Simulation summary

1. Cs4K2BiP (P-6m2, #187): r2SCAN+rVV10 conduction-band density-of-states effective mass 0.19 m₀, Nc at 300 K 2e+18 cm^-3, energy difference between the first and second conduction bands 1.55 eV, hole effective mass mh* 2.3 m₀, hole DOS effective mass 4.7 m₀, valence band effective density of states Nv at 300 K 2.5e+20 cm^-3
2. EuZnB5O10 (P21/c, #14): r2SCAN conduction-band density-of-states effective mass 13 m₀, Nc at 300 K 1.1e+21 cm^-3, energy separation to the next conduction band of the same spin 0.00 eV, E_CBM(opposite spin) − E_CBM 3.90 eV, hole effective mass mh* 12 m₀, hole DOS effective mass 5.7 m₀
3. Ca4Ta2O9 (P63/m, #176): r2SCAN conduction-band density-of-states effective mass 2.1 m₀, Nc at 300 K 7.8e+19 cm^-3, energy difference between the first and second conduction bands 0.00 eV, hole effective mass mh* 5.3 m₀, hole DOS effective mass 10 m₀, valence band effective density of states Nv at 300 K 8.2e+20 cm^-3
4. Ca3PbF2 (Cmcm, #63): r2SCAN conduction-band density-of-states effective mass 0.95 m₀, Nc at 300 K 2.3e+19 cm^-3, energy difference between the first and second conduction bands 0.00 eV, hole effective mass mh* 1.5 m₀, hole DOS effective mass 3.9 m₀, valence band effective density of states Nv at 300 K 1.9e+20 cm^-3